When Ca3CrS5 [P6_3/mcm, hexagonal] is calculated with r2SCAN, the volume of the unit cell (Z = 2) is 352.8 Å³.